PET-OMat-S (machine-learned potential) run on EuNiZnAl2 (space group I4mm) finished: unit-cell volume (Z = 2) = 185.7 Å³, volume per atom = 18.57 Å³
r²SCANh run on cubic perovskite BaNbO₃ finished: unit cell volume = 68.35 Å³, number of formula units Z = 1
r2SCAN meta-GGA run on Ge₃HfPRh₆ (space group P6̄m2) finished: unit-cell volume (Z = 1) = 161.3 Å³
DFT-LDA run on Mg₅SSe₅Zn (space group R3) finished: cell volume (hexagonal axes) = 881.3 Å³, number of formula units Z = 3, volume per atom = 24.48 Å³